DFT results

With r2SCAN with HSE06 band edges, we obtain for Si(001) with a Cr3Si overlayer, with Se segregated at the interface (remark: this method failed its lab check) an electron barrier of 0.43 eV and a hole barrier of 0.69 eV.

With DFT-PBEsol, we obtain for BeSnPAs [Cc] a lowest optical phonon at the zone centre (negative if imaginary) of 84.82 cm⁻¹.

With DFT (r2SCAN), we obtain for La1 Sc1 [P4/mmm, no. 123] a volume of 30.8 Å³ per atom.

With r2SCAN+rVV10, we obtain for an ultrathin sheet of ordered NiTe0.5Se1.5 [R-3m, no. 166] (1L) a formation energy of -0.19 eV per atom.